DFT results

| compound | symmetry | method | result |
|---|---|---|---|
| CaMg2S3 | P-3m1 | MACE-MPA-0+D3(BJ) (machine-learned potential) | volume of the conventional unit cell 112.5 Å³; number of formula units Z 1 |
| hcp Cr | P63/mmc | DFT (r2SCAN) | unit-cell volume (2 atoms) 23.16 Å³ |
| LaNi2Cu3 | P6/mmm | DFT (r2SCAN) | unit cell volume (Z = 1) 87.90 Å³ |
| AlInN2 | P-4m2 | PET-OMat-S+D3(BJ) (machine-learned potential) | cell volume 51.37 Å³; number of formula units Z 1 |
| Sc3As2S | Immm | SOGGA11 | volume of the unit cell 239.8 Å³; number of formula units Z 2 |
| SrC2 | C2/m | PET-MAD-S 1.6+D3(BJ) (machine-learned potential) | volume of the conventional unit cell 229.4 Å³; number of formula units Z 4; volume per atom 19.12 Å³ |
| GaBSb2 | P-4m2 | DFT-PBE | cell volume V (4 atoms) 96.02 Å³ |
| GaAl2BP4 | Pmm2 | DFT-PBEsol | unit cell volume (8 atoms) 143.0 Å³ |